First-principles data

When PtRu<sub>5</sub>Sc<sub>6</sub> [No. 71] is calculated with r2SCAN, the reflectance dip wavelength is 460 nm and the reflectance at the local minimum of the reflection spectrum is 38 %.

We ran r2SCAN on SnNi<sub>4</sub>Sc [No. 216] and found that its reflectance dip wavelength is 460 nm and its reflectance at the local minimum of the reflection spectrum is 51 %.

When TiZn2In [P4/mmm] is calculated with r2SCAN, the reflectance dip wavelength is 420 nm and the reflectance at the local minimum of the reflection spectrum is 34 %.

When Ca2GaBiAs [P21/m] is calculated with r2SCAN+rVV10, the reflectance dip wavelength is 550 nm and the reflectance at the local minimum of the reflection spectrum is 35 %.